DFT results

formula	symmetry	system	functional	remark	result	experiment
C12H24AgI3S6	C2/m, no. 12	-	r²SCAN+rVV10	-	hole effective mass along b 7.3 m_0; hole effective mass mh* at 10° to the [10−1] axis 15 m_0; mh at 25° to the (001) plane normal 21 m_0	-
ordered Sr0.25Ca0.75Se	Cmmm, no. 65	-	r²SCAN+rVV10	-	n-type DOS effective mass 0.85 m_0; Nc at 300 K 2e+19 per cm³; ΔE to next CB 0.01 eV; valence-band hole effective mass 0.77 m_0; hole DOS effective mass 1.3 m_0; valence band effective density of states Nv at 300 K 3.9e+19 per cm³	-
film of ErSi on BeTe (001)	-	-	DFT-r2SCAN	-	interfacial energy per unit area (γ_int) -0.0346 J m⁻²	-
Rb5LiO2Se	P4/mmm, no. 123	-	r²SCAN+rVV10 shifted to the HSE06 gap	-	calculated absorption onset energy minus bandgap 0.34 eV; direct absorption onset at α = 10 μm⁻¹ 3.39 eV; coefficient of direct absorption for 589 nm light 0.00 per μm; maximum theoretical PV efficiency for a 0.5-micrometer-thick absorber (direct absorption only) 11.9 %	-
Ba2MgAg3	Fmmm, no. 69	-	DFT-r2SCAN	-	bare Drude plasma energy 3.99 eV; minimum unscreened plasma energy over polarizations 3.15 eV; first (lowest) plasmon energy 7.46 eV; LSPR quality factor −ε′/ε″ (λ = 633 nm) 0.92; αs (opaque sample) 35 %; daylight transmission at 10 nm thickness 44 %	-
HfZrO4	Pc	W on Hf's site next to a vacancy of Hf, an ordered alloy	DFT-HSE06	W_Hf–v_Hf can rearrange into a lower defect; a level of W_Hf–v_Hf may be missing	total magnetization for charge state q = -2 0 μB; total magnetization for charge state q = -3 1 μB	-
Sr3Sc4O9	R3, no. 146	-	DFT-HSE06	-	atomic volume 13.7 Å³ per atom	-
AgMgBr4	P-1, no. 2	-	r²SCAN+rVV10	-	effective hole mass along a direction tilted 10° from the c axis 2.3 m_0; hole effective mass mh* at 8° to the [1−10] axis 4.6 m_0; m* of holes at 31° from the normal to (100) 9.8 m_0	-
Fd-3m Ge(110) on F-43m BeTe(110)	-	-	r²SCAN+rVV10 with dielectric-dependent hybrid r²SCAN band edges	-	Ev(film) - Ev(substrate) 1.19 eV	-
molybdic oxide (MoO3)	Pmc21, no. 26	-	r²SCAN+rVV10	-	formation energy per atom -2.07 eV atom⁻¹	MoO3 (molybdite, Pnma): formation enthalpy -745.2 kJ/mol (298 K)
ordered CsMg0.5Zn0.5As	Ibam, no. 72	-	r²SCAN+rVV10	-	energy above the convex hull 14 meV/atom; energy of cohesion 2.57 eV atom⁻¹; ρ 4.85 g cm⁻³	-
ScAgO2	P63/mmc, no. 194	under 8 GPa	DFT-PBEsol	-	lowest optical phonon frequency at Γ (imaginary shown as negative) 12.35 cm^-1	-
V5WSi2	P-4m2	-	DFT-r2SCAN	-	color coordinate L* 81; color coordinate a* -1; CIE b* 0.00; C* (CIELAB color) 1	-
CuSc2Se4	Fd-3m, no. 227	-	DFT-r2SCAN	-	reflectance at a wavelength of 450 nm 36 %; reflectance at a wavelength of 550 nm 25 %; reflectance at a wavelength of 633 nm 18 %; reflectance at a wavelength of 650 nm 18 %	-
ScPaTi2O8	I-4, no. 82	-	r²SCAN shifted to the HSE06 gap	-	static index of refraction (electronic only) 2.25; ion-clamped dielectric constant 5.08; index of refraction n for 589 nm light 2.32; Δn(λ → ∞) 0.095; birefringence Δn at 589 nm 0.104; νd 26	-
Ni2CuTe6	C2/m	-	r²SCAN+D3(BJ)	-	ρ 7.737 g cm⁻³; mean NN distance 2.580 Å; unit-cell parameter a 12.31 Å; b-axis lattice constant 3.862 Å; β (conventional cell) 94.61 °; ⟨d⟩ from the Te site to its 3 NNs 2.608 Å	-
TiNb5Pt2	P-4m2	-	DFT-r2SCAN	-	calculated band gap Eg 0.00 eV	-
Zr2CdIn3	Cmmm, no. 65	(1 3 1) surface	RPBE	-	H adsorption energy (RPBE) -0.68 eV	-
Sr2NiSb2	C2/m, no. 12	-	r²SCAN+rVV10	-	ρλ along the worst axis 144 ×10⁻¹⁶ Ω m²	-
Pb7SnTe8	Fm-3m, no. 225	-	r²SCAN+SOC	The undoped crystal's own electrons and holes change the coefficient by 10 μV/K or more up to 10¹⁹ per cm³ at 300 K, up to 10¹⁹ at 600 K and up to 10²⁰ at 900 K, and the second set's often at heavier doping and lower temperature too. Those values, of which some even have their sign reversed, hang on the overlap, and on giving electrons and holes the same relaxation time. r2SCAN can close a real gap. HSE06 gives these bands no gap	intrinsic thermopower at 300 K -54 μV/K; intrinsic thermopower at 600 K -47 μV/K; intrinsic thermopower at 900 K -34 μV/K	-
K2CuMn2(SH)S3	Pmc21, no. 26	-	DFT-r2SCAN	-	atomic volume 21.3 Å³ per atom	-
In2GeSTe2	I4mm, no. 107	Br on the S site, 1-in-5 replacement	DFT-PBEsol	-	substitutional energy -0.28 eV	-
Ba2Sr2Pd	P4/mmm, no. 123	-	DFT-r2SCAN	-	average interband ε₂ between 800 and 2500 nm 25	-
Rb2SnCl4I2	I4/mmm, no. 139	-	DFT (LDA)	-	median optical excitation energy 7.038 eV	-